First-principles data

Crystal, Symmetry, Functional, Imaginary part of the interband dielectric function at 3 eV, Imaginary part of the interband dielectric function at 5 eV
CaRhIrP2, C2/m, r²SCAN, 10, 7.4